| Crystal | Symmetry | Method | Result |
|---|---|---|---|
| rhombohedral Sc2S2Se | R-3m | r2SCAN+D3(BJ) | unit cell volume (hexagonal axes, Z = 3) 334.1 Å³ |
| orthorhombic Sn2Ge5C | Cmm2 | DFT-LDA | unit cell volume 340.2 Å³; number of atoms in the cell 16 |
| monoclinic zirconium tin oxide ZrSnO4 | C2/c | r2SCAN meta-GGA | unit cell volume 275.3 Å³; number of formula units Z 4 |
| Tc2PH | P63/mmc | r2SCAN meta-GGA | unit cell volume 86.24 Å³; number of formula units Z 2; volume per atom 10.78 Å³ |
| orthorhombic Ca2(PO4)I | Pbcm | r2SCAN meta-GGA | unit cell volume (Z = 4) 495.0 Å³ |
| tetragonal HfRhIrAl intermetallic | I-4m2 | r2SCAN meta-GGA | unit cell volume (8 atoms) 123.5 Å³; volume per atom 15.44 Å³ |
| rhombohedral scandium sulfide Sc4S | R-3m | HISS | unit cell volume (hexagonal axes, Z = 3) 343.9 Å³; volume per atom 22.93 Å³ |
| tetragonal Zr2NiIn intermetallic | P4/mmm | mBEEF | unit cell volume (4 atoms) 75.21 Å³ |
| tetragonal ordered Hf0.5Ti0.5O2 | I4_1/a | MACE-MPA-0 (machine-learned potential) | unit cell volume 260.8 Å³; number of atoms in the cell 24 |
| Sr3Si4Se | Pnma | r2SCAN meta-GGA | unit cell volume 880.0 Å³; number of atoms in the cell 32 |
| K2S3 | Cmc21 | r2SCAN meta-GGA | unit cell volume 545.6 Å³; number of formula units Z 4 |
| tetragonal niobium mononitride (NbN) | I4_1md | AM05 | unit cell volume 85.37 Å³; number of formula units Z 4 |
| Tl2MnCl4 | I4/mmm | r2SCAN+rVV10 | unit cell volume (14 atoms) 383.5 Å³; volume per atom 27.39 Å³ |
| monoclinic ordered In0.875Ga0.125P0.125Sb0.875 | Cm | r2SCAN meta-GGA | unit cell volume 1058 Å³; number of atoms in the cell 32 |
| tetragonal Mo4Ru intermetallic | I4/m | r2SCAN meta-GGA | unit cell volume (10 atoms) 152.7 Å³; volume per atom 15.27 Å³ |
| Ba2Si2HF | R3m | r2SCAN meta-GGA | unit cell volume (hexagonal axes) 412.4 Å³; number of formula units Z 3 |
| AlPO4 | C2221 | r2SCAN+rVV10 | unit cell volume (Z = 4) 329.0 Å³ |
| tetragonal lutetium orthoniobate (LuNbO4) | I4_1/amd | r2SCAN meta-GGA | unit cell volume (Z = 4) 336.5 Å³ |
| Be9(SeO5)(SeO4)8 | P1 | HSE06 hybrid DFT | unit cell volume 737.0 Å³; number of formula units Z 1; volume per atom 13.40 Å³ |
| tetragonal PdAuSn4 intermetallic | P4/mmm | MACE-MPA-0 (machine-learned potential) | unit cell volume (Z = 1) 150.0 Å³ |
| cubic Ta3In intermetallic | Pm-3n | DFT (PBEsol) | unit cell volume 145.7 Å³; number of atoms in the cell 8; volume per atom 18.21 Å³ |
| tetragonal ErOBr | P4/nmm | DFT (PBE) | unit cell volume (6 atoms) 137.5 Å³ |
| trigonal ordered MgS0.5Se0.5 | P3m1 | r2SCAN+D3(BJ) | unit cell volume (4 atoms) 96.30 Å³ |
| orthorhombic Zr4C3O | Cmmm | r2SCAN meta-GGA | unit cell volume (Z = 2) 205.3 Å³ |
| cubic ZrZnCoAl intermetallic | F-43m | r2SCAN meta-GGA | unit cell volume (Z = 4) 235.3 Å³; volume per atom 14.71 Å³ |
| rhombohedral copper aluminum rhodium oxide Cu2AlRhO4 | R-3m | r2SCAN meta-GGA | unit cell volume (hexagonal axes) 258.7 Å³; number of atoms in the cell 24; volume per atom 10.78 Å³ |
| orthorhombic gallium indium arsenide GaIn3As4 | Pmm2 | SevenNet-0 (machine-learned potential) | unit cell volume 225.0 Å³; number of formula units Z 1 |
| ZrFe4Ge2 | P42/mnm | MACE-MPA-0 (machine-learned potential) | unit cell volume (14 atoms) 190.7 Å³ |
| trigonal tribarium diantimonide (Ba3Sb2) | P-3m1 | r2SCAN+rVV10 | unit cell volume (Z = 1) 220.0 Å³; volume per atom 44.00 Å³ |
| orthorhombic Al2BiSbO8 | Immm | DFT (PBEsol) | unit cell volume (Z = 2) 257.9 Å³ |
| tetragonal HfCd8Zn7Si16P32 | I-4 | r2SCAN meta-GGA | unit cell volume 2591 Å³; number of atoms in the cell 128 |
| rhombohedral yttrium monoaluminate (YAlO3) | R-3 | DFT (PBEsol) | unit cell volume (hexagonal axes, Z = 6) 335.8 Å³ |